Computed values

[GW (G0W0 from PBE)] SeSr (No. 225), lattice fixed to that of CaSe: theoretical bandgap = 2.9 eV; vs experiment: unstrained SeSr (NaCl type, Fm-3m): optical gap = 3.73 eV (300 K, absorption edge)
[r2SCAN meta-GGA] F6FeV (No. 148): formation energy ΔE_cp relative to the most competing phases = -5 meV per atom